Formula & Symmetry & System & Theory & Remark & Defect formation energy E^f for a mid-gap Fermi level [eV] \\
\hline
AgBiP2S6 & #2 & Va_S center, Wyckoff position 2i (0.18, 0.82, 0.08), at the chemical potential limit that most favours the defect & r²SCAN+rVV10 with HSE06 band edges & further charges may be stable & 0.87 \\
Se2S & #5 & N_S center, Δμ at the growth limit of lowest defect ΔHf & r²SCAN+rVV10 with HSE06 band edges & - & 3.24 \\
Bi2Pt2O7 & Fd-3m & Cl on O's site, site 48f at 0.42 0.12 0.12, in equilibrium with the phases into which the crystal would decompose & r²SCAN with HSE06 band edges & further charges may be stable & 2.96 \\
chalcopyrite magnesium germanium arsenide & - & Sb_Ge center, Δμ at the growth limit of lowest defect ΔHf & r²SCAN with HSE06 band edges & - & 0.77 \\
yttrium carbodiimide & #167 & P_N center, μi fixed by the host's decomposition phases & r²SCAN with HSE06 band edges & further charges may be stable & 3.20 \\
Zn3Te2Se & #9 & N_Se center, Δμ at the growth limit of lowest defect ΔHf & r²SCAN+rVV10 with HSE06 band edges & - & 1.35 \\
orthorhombic Ag8GeS6 & - & Va_S center, Wyckoff 4a (0.12, 0.27, -0.01), at the chemical potential limit that most favors the defect & r²SCAN with HSE06 band edges & further charges may be stable & 0.53 \\
copper niobium oxide (CuNbO3) & #14 & Va_Cu center, Δμ at the growth limit of lowest defect ΔHf & r²SCAN with HSE06 band edges & further charges may be stable & -0.21 \\